Within r²SCAN, Ti2RhAu (space group P4/mmm) is found to have a states at Fermi level with spin-orbit coupling of 0.79 per eV per atom. Ba4GaBi8 (space group Pmm2) was studied in r2SCAN+rVV10, where its states at Fermi level with spin-orbit coupling equals 0.40 per eV per atom. Within r²SCAN, Fe3Rh2Pt (space group No. 123) is found to have a states at Fermi level with spin-orbit coupling of 0.52 per eV per atom and a cohesive energy with spin-orbit coupling of 5.14 eV/atom. Within r²SCAN, TiTaVRh (space group No. 99) is found to have a states at Fermi level with spin-orbit coupling of 0.54 per eV per atom and a cohesive energy with spin-orbit coupling of 5.93 eV/atom.